{"compound": "CO2", "space_group": "Pa-3, #205", "method": "MACE-MPA-0+D3(BJ) (machine-learned potential)", "frequency of the lowest Γ-point optical mode (negative values denote imaginary frequencies) [cm⁻¹]": 34.62}
{"compound": "K4HgSb2", "space_group": "R-3m, #166", "method": "PET-OMAD-S+D3(BJ) (machine-learned potential)", "frequency of the lowest Γ-point optical mode (negative values denote imaginary frequencies) [cm⁻¹]": 27.46, "directionally averaged lattice thermal conductivity κL at room temperature [W/(m·K)]": 0.716, "phonon thermal conductivity κph in the plane normal to c at room temperature [W/(m·K)]": 0.710, "lattice contribution to the c-axis thermal conductivity at room temperature [W/(m·K)]": 0.727, "average κL at room temperature (isotopically pure) [W/(m·K)]": 0.716}
{"compound": "La2Sc2Sn2N", "space_group": "I4/mmm", "method": "DFT-PBEsol", "frequency of the lowest Γ-point optical mode (negative values denote imaginary frequencies) [cm⁻¹]": 74.81}
{"compound": "ordered Mo0.25W0.75", "space_group": "Immm, #71", "system": "under biaxial strain of -1% in the (010) plane", "method": "PET-OMat-S (machine-learned potential)", "frequency of the lowest Γ-point optical mode (negative values denote imaginary frequencies) [cm⁻¹]": 132.0}
{"compound": "Nb3V2Cr", "space_group": "Cmmm, #65", "system": "under biaxial strain of +3.6% in the (001) plane", "method": "DFT-PBEsol", "frequency of the lowest Γ-point optical mode (negative values denote imaginary frequencies) [cm⁻¹]": 120.2}
{"compound": "CsAu2Cl2I", "space_group": "P21/m, #11", "method": "DFT-r2SCAN", "frequency of the lowest Γ-point optical mode (negative values denote imaginary frequencies) [cm⁻¹]": -56.77, "mean high-frequency relative permittivity": 4.493, "long-wavelength refractive index n∞ averaged over polarisation directions": 2.120}
{"compound": "IrRh", "space_group": "P-6m2, #187", "method": "DFT-HSE06", "frequency of the lowest Γ-point optical mode (negative values denote imaginary frequencies) [cm⁻¹]": 143.0}
{"compound": "Zn4SnSb", "space_group": "P4/mmm, #123", "method": "DFT-PBEsol", "frequency of the lowest Γ-point optical mode (negative values denote imaginary frequencies) [cm⁻¹]": 12.14}
{"compound": "RuAl2", "space_group": "Fm-3m, #225", "method": "DFT-PBEsol", "frequency of the lowest Γ-point optical mode (negative values denote imaginary frequencies) [cm⁻¹]": 262.8}
{"compound": "Nb5Pt", "space_group": "Cmmm, #65", "method": "DFT-r2SCAN", "frequency of the lowest Γ-point optical mode (negative values denote imaginary frequencies) [cm⁻¹]": 90.14}
{"compound": "Rh2Ni3", "space_group": "Immm, #71", "system": "under biaxial strain of -0.5% in the (100) plane", "method": "DFT-PBEsol", "frequency of the lowest Γ-point optical mode (negative values denote imaginary frequencies) [cm⁻¹]": 106.9}
{"compound": "Tl3OCl", "space_group": "C2/m", "method": "rVV10", "frequency of the lowest Γ-point optical mode (negative values denote imaginary frequencies) [cm⁻¹]": 21.42}
{"compound": "TaFe2Rh", "space_group": "I4/mmm, #139", "system": "keeping the CrFe2Rh lattice", "method": "DFT-PBEsol", "frequency of the lowest Γ-point optical mode (negative values denote imaginary frequencies) [cm⁻¹]": 170.7}
{"compound": "MgZrCu", "space_group": "P4/nmm, #129", "method": "EAM (force field)", "remark": "doubtful: it relaxed to a cell whose proportions differ from the given one's by over 8%", "frequency of the lowest Γ-point optical mode (negative values denote imaginary frequencies) [cm⁻¹]": 95.45}
{"compound": "Ba2GeO4", "space_group": "I4/mmm, #139", "method": "r2SCAN+D3(BJ)", "frequency of the lowest Γ-point optical mode (negative values denote imaginary frequencies) [cm⁻¹]": 106.2, "mean high-frequency relative permittivity": 4.149, "long-wavelength refractive index n∞ averaged over polarisation directions": 2.037, "optical anisotropy Δn (ne − no)": -0.024, "experiment": "Ba2GeO4 (orthorhombic, Pnma): refractive index 1.83 (at 589 nm, least principal value)"}
{"compound": "Sr6Ca2N4Se", "space_group": "R3m", "system": "+0.8% biaxial strain in the (0001) plane", "method": "DFT-r2SCAN", "frequency of the lowest Γ-point optical mode (negative values denote imaginary frequencies) [cm⁻¹]": 60.60}
{"compound": "BaNi", "space_group": "P63/mmc, #194", "method": "DFT-HSE06", "frequency of the lowest Γ-point optical mode (negative values denote imaginary frequencies) [cm⁻¹]": 53.25}
{"compound": "ZnPd2In", "space_group": "P4/mmm, #123", "method": "DFT-PBEsol", "frequency of the lowest Γ-point optical mode (negative values denote imaginary frequencies) [cm⁻¹]": 111.3}
{"compound": "RbGaP", "space_group": "C2/m, #12", "method": "PET-MAD-S 1.6 (machine-learned potential)", "frequency of the lowest Γ-point optical mode (negative values denote imaginary frequencies) [cm⁻¹]": 66.33}
{"compound": "ordered NaGaS1.5Se0.5", "space_group": "C2, #5", "method": "DFT-HSE06", "frequency of the lowest Γ-point optical mode (negative values denote imaginary frequencies) [cm⁻¹]": 76.82}
{"compound": "MgSrCu2", "space_group": "P63/mmc, #194", "method": "PET-OMat-S (machine-learned potential)", "frequency of the lowest Γ-point optical mode (negative values denote imaginary frequencies) [cm⁻¹]": 43.83}
{"compound": "β1-Cu3Al", "space_group": "Fm-3m", "system": "-1% biaxial strain in the (111) plane", "method": "DFT-PBEsol", "frequency of the lowest Γ-point optical mode (negative values denote imaginary frequencies) [cm⁻¹]": 160.9}
{"compound": "ordered Ga0.5Al0.5Se0.5S0.5", "space_group": "P3m1, #156", "method": "rev-vdW-DF2", "frequency of the lowest Γ-point optical mode (negative values denote imaginary frequencies) [cm⁻¹]": 71.58}
{"compound": "η-AuSn4", "space_group": "Ccce, #68", "method": "DFT-PBEsol", "frequency of the lowest Γ-point optical mode (negative values denote imaginary frequencies) [cm⁻¹]": 31.19}
{"compound": "Ga2AlAs3", "space_group": "I-4m2, #119", "system": "under biaxial strain of -1.2% in the (001) plane", "method": "DFT-r2SCAN", "frequency of the lowest Γ-point optical mode (negative values denote imaginary frequencies) [cm⁻¹]": 76.20}
{"compound": "MgBeGe2P4", "space_group": "I-4, #82", "system": "under biaxial strain of -3.6% in the (001) plane", "method": "DFT-PBEsol", "frequency of the lowest Γ-point optical mode (negative values denote imaginary frequencies) [cm⁻¹]": 99.94}
{"compound": "ScZrSnN", "space_group": "P-6m2, #187", "method": "SevenNet-0 (machine-learned potential)", "frequency of the lowest Γ-point optical mode (negative values denote imaginary frequencies) [cm⁻¹]": 54.95}
{"compound": "B5N4Sb", "space_group": "Imm2, #44", "system": "keeping the B5N4As lattice", "method": "DFT-PBEsol", "frequency of the lowest Γ-point optical mode (negative values denote imaginary frequencies) [cm⁻¹]": 170.1}
{"compound": "Nb4W", "space_group": "I4/m, #87", "method": "HSE12", "remark": "doubtful: the k-mesh, or the interpolation on it, may be too coarse", "frequency of the lowest Γ-point optical mode (negative values denote imaginary frequencies) [cm⁻¹]": 146.4}
{"compound": "NiIn2SnBi", "space_group": "P3m1", "method": "DFT-PBEsol", "frequency of the lowest Γ-point optical mode (negative values denote imaginary frequencies) [cm⁻¹]": 58.87}
{"compound": "CdBe2STe2", "space_group": "C222, #21", "method": "DFT-r2SCAN", "frequency of the lowest Γ-point optical mode (negative values denote imaginary frequencies) [cm⁻¹]": -52.53}
{"compound": "PbSb2SnO6", "space_group": "R3, #146", "method": "DFT-HSE06", "frequency of the lowest Γ-point optical mode (negative values denote imaginary frequencies) [cm⁻¹]": 51.02}